Ta3Ag2 [Fmmm] by r²SCAN → volume 17.5 Å^3/atom
BaIrInSn [R3m] by r²SCAN → volume 28.4 Å^3/atom